DFT results

With r²SCAN+rVV10, we obtain for InBS3 (#155) a volume of the conventional unit cell (hexagonal axes) of 307.5 Å³ and a number of formula units Z of 3.
Calculations on ZrTiSiN (R3m) with WC yield a volume of the conventional unit cell (hexagonal axes) of 167.1 Å³ and a number of atoms in the cell of 12.
Calculations on Sn4RuMg (#140) with r²SCAN+rVV10 yield a volume of the conventional unit cell (24 atoms) of 512.6 Å³.
With EAM (force field), we obtain for Mo3W (Fm-3m) a volume of the conventional unit cell of 252.1 Å³ and a number of atoms in the cell of 16.
Calculations on Zn3BeSe4 (#121) with vdW-DF3-opt2 yield a volume of the conventional unit cell of 339.9 Å³, a number of formula units Z of 2 and a volume per atom of 21.24 Å³.
Calculations on Ga2V3HfC2 (#156) with PET-OMat-S (machine-learned potential) yield a volume of the conventional unit cell of 105.1 Å³ and a number of atoms in the cell of 8.
Calculations on B2 CsI with DFT (PBE) yield a volume of the conventional unit cell (2 atoms) of 101.7 Å³.
Calculations on Pb7Se4Te3 (#160) with MACE-MPA-0 (machine-learned potential) yield a volume of the conventional unit cell (hexagonal axes) of 1360 Å³ and a number of atoms in the cell of 42.
With PET-OMat-S (machine-learned potential), we obtain for MnFeCoNi5 (Pmm2) a volume of the conventional unit cell (8 atoms) of 89.06 Å³.
With r2SCAN meta-GGA, we obtain for Zr5Sc8YKCsN16 (#10) a volume of the conventional unit cell (32 atoms) of 414.4 Å³.
With r2SCAN meta-GGA, we obtain for InHf2NbO8 (P1) a volume of the conventional unit cell of 138.1 Å³ and a number of atoms in the cell of 12.
With r2SCAN meta-GGA, we obtain for Cu2Rh2LaB (#35) a volume of the conventional unit cell (24 atoms) of 359.3 Å³ and a volume per atom of 14.97 Å³.
Calculations on GeSe (#63) with r²SCAN+rVV10 yield a volume of the conventional unit cell (Z = 4) of 209.9 Å³.
With DFT-LDA, we obtain for Zr4IrCu (Cmmm) a volume of the conventional unit cell (12 atoms) of 218.5 Å³.
Calculations on Al4Pt3Ca2Ge (#115) with r2SCAN meta-GGA yield a volume of the conventional unit cell (Z = 1) of 189.2 Å³.
With optB88-vdW, we obtain for FeMnSr2O6 (#225) a volume of the conventional unit cell of 451.5 Å³, a number of atoms in the cell of 40 and a volume per atom of 11.29 Å³.
Calculations on MgHg3S4 (#38) with SOGGA11 yield a volume of the conventional unit cell of 440.6 Å³ and a number of formula units Z of 2.
With r2SCAN meta-GGA, we obtain for AuPd3Ca2 (#166) a volume of the conventional unit cell (hexagonal axes) of 348.3 Å³, a number of atoms in the cell of 18 and a volume per atom of 19.35 Å³.
With r²SCAN+rVV10, we obtain for Mg5Al2Te8 (I-4m2) a volume of the conventional unit cell of 982.5 Å³ and a number of formula units Z of 2.
With SevenNet-l3i5 (machine-learned potential), we obtain for RuNa3F7 (#8) a volume of the conventional unit cell of 317.6 Å³, a number of atoms in the cell of 22 and a volume per atom of 14.44 Å³.
Calculations on ScBiTe3 (#160) with r²SCAN+rVV10 yield a volume of the conventional unit cell (hexagonal axes, 15 atoms) of 486.0 Å³ and a volume per atom of 32.40 Å³.
With r2SCAN meta-GGA, we obtain for Ta2NbO8 (P1) a volume of the conventional unit cell of 292.6 Å³, a number of formula units Z of 2 and a volume per atom of 13.30 Å³.
Calculations on Pt3Ru3W2 (#187) with DFT-LDA yield a volume of the conventional unit cell of 113.6 Å³ and a number of formula units Z of 1.
With DFT (PBE), we obtain for Li4MnF7 (F-43m) a volume of the conventional unit cell (Z = 4) of 588.5 Å³ and a volume per atom of 12.26 Å³.